- Cd4GeS6 (cadmium thiogermanate) (space group No. 9): r²SCAN a-axis lattice thermal conductivity at 300 K (r2SCAN, phonon BTE) 1.40 W/(m K), lattice thermal cond. κ_latt ∥ b (T = 300 K, r2SCAN, Boltzmann eq.) 1.05 W/(m K), lattice thermal conductivity along the c axis at 300 K (BTE, r2SCAN) 1.34 W/(m K), MFP below which phonons contribute 50% of κ_lat at 300 K (r²SCAN, BTE) 79.2 nm, isotopically pure average lattice thermal conductivity at 300 K (r2SCAN, BTE) 1.26 W/(m K), four-phonon scattering fraction for heat-carrying modes at 300 K from the Boltzmann transport equation with r2SCAN 27.2 %
- AgFeO3 (space group No. 148): r2SCAN+U volume magnetization μ0M 0.62 T, spin polarisation at the Fermi level 100 %
- La3NiPt2In3 (space group P-62m): r²SCAN Tc using a Morel–Anderson pseudopotential μ* of 0.10 6.2 K, Tc using a Morel–Anderson pseudopotential μ* of 0.16 3.8 K
- O4WY (space group No. 65): r2SCAN+U dNN(W–O) 1.89 angstrom, dNN(Y–O) 2.24 angstrom
- HfTiIr (space group Imma): r²SCAN Vzz(Hf) 12.5 ×10²¹ V/m², modulus of the hafnium nuclear quadrupole coupling e²Qq/h 1018 MHz, frequency of the uppermost Hf NQR line 218 MHz, Vzz(Ti) 3.03 ×10²¹ V/m², electric field gradient asymmetry η at the titanium nucleus 0.10
- AgBS2 (space group No. 122): GGA-PBEsol K0 105 GPa
- Sc3CoIrSn (space group I4/mmm): LDA (remark: doubtful: it includes the strain energy of another functional's geometry) ΔE_mix vs. P4/mmm Sc3Ir2Sn and P4/mmm Sc3Co2Sn -1.705 meV per atom
- AsAuC2Ta4 (space group No. 187): GGA-PBEsol density of states within about 0.2 eV of the Fermi energy 0.357 states/eV per atom, Hill-averaged shear modulus GH 115.5 GPa, Hill Young's modulus EH 297.8 GPa, stiffness matrix element C11 366.2 GPa, stiffness matrix element C12 121.9 GPa, stiffness matrix element C13 193.4 GPa